Simulation summary

Q: What does r²SCAN give for GeO2 (Pbcn)?
A: The electron mass parallel to the c-axis is 0.25 m0, the effective mass of electrons along the crystallographic b axis is 0.26 m0 and the m$_{e}$* along a is 0.30 m0.

Task: estimate the r²SCAN result for the strontium magnesium zinc silicide SrMg$_{2}$ZnSi (I4mm).
Answer: Re ε$_{r}$ at 633 nm wavelength -1.6 and imaginary part of the dielectric function at 633 nm 28

Task: estimate the r²SCAN result for ZrFe4Pt (F-43m).
Answer: Zr-4d N(E$_{F}$) per eV per Zr atom 1.02, Fe-3d N(E$_{F}$) per eV per Fe atom 0.83 and Pt-5d N(E$_{F}$) per eV per Pt atom 0.53

Task: estimate the r2SCAN+SOC result for Mg$_{2}$AuIn intermetallic (Fm-3m).
Answer: D(E) averaged from about 0.2 eV below to about 0.2 eV above E$_{F}$ 0.292 states/eV per atom

Q: What does r²SCAN give for the scandium bismuth telluride ScBiTe (P4/nmm)?
A: The calculated E$_{g}$ is 0.0 eV.

Task: estimate the r2SCAN+U result for the zinc indium vanadium oxide ZnIn$_{2}$VO$_{6}$ (P1).
Answer: Curie temperature 9.7 K, MFA critical temperature T$_{c}$ 13 K, paramagnetic Curie temperature θ$_{p}$ 13 K, energy width of the spin-wave spectrum 10 meV, spin wave stiffness D 29 meV Å² and exchange stiffness constant 0.10 pJ/m

Task: estimate the r²SCAN result for the iron gallium boride Fe$_{6}$Ga$_{2}$B (P-62m).
Answer: crystal density 7.74 g/cc, energy relative to competing phases 20 meV per atom, E$_{coh}$ 4.57 eV/atom and electronic density of states at the Fermi level N(E$_{F}$) 0.63 per eV per atom

Q: What does r²SCAN give for Ta2Mn3Ir (R-3m)?
A: The ΔE$_{f}$ is -0.3 eV/atom.

Q: What does r²SCAN give for the neutral Cr vacancy (VCr) in monazite-type CrO$_{4}$Sr (Cr-rich growth conditions)?
A: The defect formation energy is 10.5 eV.

Task: estimate the r²SCAN result for the gadolinium iron phosphide Gd$_{2}$Fe$_{12}$P$_{7}$ (Pm).
Answer: d ln M/d ln V 1.31 and K 116 GPa

Task: estimate the r²SCAN result for Hf2Ti4Al3C3 (C2/c).
Answer: mean atomic volume 15 Å³ per atom

Q: What does r2SCAN+rVV10 give for BrCuHgS (Pmma)?
A: The pressure derivative of the band gap is 81.3 meV/GPa, the calculated volumetric deformation potential of the energy gap is -3.81 eV, the calculated a$_{V}$ (lowest direct gap) is -3.94 eV and the K is 46.8 GPa.

Task: estimate the r²SCAN result for PdCu$_{2}$Zn intermetallic (P4/mmm).
Answer: G-modulus 65.4 GPa, Young's modulus 173 GPa, Poisson's ratio 0.32, crystal density 9.72 g/cc, K 160 GPa and Ranganathan–Ostoja-Starzewski anisotropy index 0.92

Q: What does r2SCAN+rVV10 give for Cl$_{6}$PdTe$_{2}$ (P-1)?
A: The bulk modulus B is 14 GPa.

Task: estimate the r2SCAN+rVV10 and r2SCAN result for the strontium phosphide SrP (P-62m).
Answer: peak electromechanical coupling k² of the shear thickness mode 0.4 %, maximum e$_{31}$,f of a clamped film 0.14 C/m² and maximum energy harvesting figure of merit 0.2 GPa

Task: estimate the HSE result for the vacancy–Li complex (VGa–LiZn) in indium gallium zinc oxide InGaZnO$_{4}$ (P2/m) (alloy with ordered site occupancy) (remark: Li_Zn–v_Ga(0) can rearrange into a lower defect; Li_Zn–v_Ga can rearrange into a lower defect).
Answer: total magnetization for charge state q = 0 2 μ_B